First-principles data

[r2SCAN] MgCdS₂ (P2₁3): unit cell volume = 351.8 Å³, number of formula units Z = 4
[r2SCAN] Pt2NbGe2 (I4/mmm): unit cell volume = 166.1 Å³, number of atoms in the cell = 10, volume per atom = 16.61 Å³